Sr2SiO4 (strontium orthosilicate) in P21/m, no. 11
functional: DFT (r2SCAN)
calculated electronic band gap: 5.26 eV

BaY2O2 in I4/mmm, no. 139
functional: hybrid DFT (HSE06)
K0: 35 GPa

MgCdO2 in R-3m, no. 166, +2% biaxial strain in the (0001) plane, other dimensions held
functional: MS2
E_strain: 8.816 meV per atom
half-trace of the in-plane stress tensor (compression negative): 6.320 GPa

Sr2Rh7P6 in P-421m, no. 113
functional: r2SCAN+rVV10
magnetic moment per atom: 0.00 μB/atom

Cs2NaCrCl6 in P-3m1
functional: r2SCAN+U+rVV10 shifted to the HSE06 gap
n∞: 1.73
electronic dielectric constant: 3.00
n(589 nm): 1.76
Δn(λ → ∞): 0.007
birefringence Δn at 589 nm: 0.008
Abbe number: 31

triclinic CaSi2O5, hole self-trapping
functional: DFT (r2SCAN)
polaron stabilization energy: 0.84 eV
height of the level above the top of the valence band: 2.28 eV
energy cost of the lattice distortion: 1.44 eV
hopping energy barrier E_hop: 0.49 eV

MgInPTe in Pmn21, no. 31, (100) slab
functional: r2SCAN+rVV10
surface energy σ: 0.54 J/m²

Cs3La2YTe6 in C2/m, no. 12
functional: r2SCAN+rVV10
electric field gradient (EFG) Vzz at lanthanum nuclei: 2.33 ×10²¹ V/m²
(Vxx − Vyy)/Vzz at the La site: 0.07
magnitude of CQ(La): 11.6 MHz
highest zero-field quadrupole resonance frequency of the La nuclei: 2.48 MHz
electric field gradient (EFG) Vzz at yttrium nuclei: 0.29 ×10²¹ V/m²
(Vxx − Vyy)/Vzz at the Y site: 0.61

Fe2VSe4 in C2/m, no. 12
functional: DFT (r2SCAN)
stiffness coefficient c11: 31.1 GPa
stiffness coefficient c12: 20.5 GPa
stiffness coefficient c13: 27.7 GPa
stiffness coefficient c22: 107 GPa
stiffness coefficient c23: 30.1 GPa
stiffness coefficient c33: 80.3 GPa

Rb3AlH6 in Fm-3m
functional: DFT (r2SCAN)
shortest Al–H distance: 1.77 Å
shortest Rb–H distance: 2.64 Å

LiMgCl2Br in P21/m, no. 11, (010) slab, 11.3 Å film
functional: WC
surface electron affinity: 2.13 eV

CuZr2Te4 in Fd-3m
functional: hybrid DFT (HSE06)
calculated electronic band gap: 0.00 eV

Ag3ScGeO5 in P21/c, no. 14
functional: DFT (r2SCAN)
magnetic moment per atom: 0.00 μB/atom

CaAl2Se2S2 in Cccm, no. 66, at 300 K
functional: DFT (r2SCAN)
frequency at 50% cumulative lattice thermal conductivity: 61 cm^-1
frequency at 90% cumulative lattice thermal conductivity: 305 cm^-1

Zn2SiS4 in I-42m, at 600 K
functional: DFT (r2SCAN)
intragrain lattice thermal conductivity along a for a grain size of 100 nm: 2.8 W/m-K
single-grain lattice thermal conductivity κl (b axis, 100 nm grain): 2.8 W/m-K
grain-interior phonon thermal conductivity parallel to c at 100 nm grain size: 4.0 W/m-K

InGaAl3P5 in R3m
functional: DFT (r2SCAN)
cell volume per atom: 21.5 A^3/atom

o-hafnium oxide in Pca21, no. 29, hafnium-site aluminum
functional: PBE0
acceptor ionization energy (0/-): 1.40 eV

Mg4Ag3Sn in R-3m, no. 166
functional: DFT (r2SCAN)
optical dielectric constant (real part, 633 nm): -25
imaginary part of the dielectric constant at a wavelength of 633 nm: 27

L21 Co2FeGa
functional: HISS
near-Fermi-level density of states (DOS, window half-width ≈ 0.4 eV): 0.460 states/eV per atom
spin polarisation near the Fermi level: -52.13 %
maximum local spin moment: 3.234 Bohr magnetons

Mn2Ti3Nb(PO4)6 in R3, no. 146
functional: r2SCAN+U shifted to the HSE06 gap
n∞: 1.89
electronic dielectric constant: 3.58
n(589 nm): 1.71
Δn(λ → ∞): 0.306
birefringence Δn at 589 nm: 0.206
optical absorption edge at 1 μm⁻¹ (direct transitions only): 1.35 eV

CsZn2In2F7 in R32
functional: DFT (r2SCAN)
calculated direct gap Eg^dir: 2.52 eV

Ta2MoSe4S2 in P3m1, no. 156
functional: r2SCAN+rVV10
calculated energy gap including spin-orbit interaction: 0.00 eV

Li3CuP3 in C2/m
functional: DFT (r2SCAN)
energy width ΔE of the hyperbolic window: 0.57 eV
avg. Im ε_inter for λ from 800 to 2500 nm: 4.2

VCr7 in P4/mmm
functional: PET-OMat-S (machine-learned potential)
remark: without LO-TO splitting
ω_max(Γ): 342 cm^-1